{"compound": "CaZrSb", "space_group": "No. 129", "method": "r²SCAN+rVV10", "ε″ (interband, 3 eV)": 14, "ε″ (interband, 5 eV)": 8.1}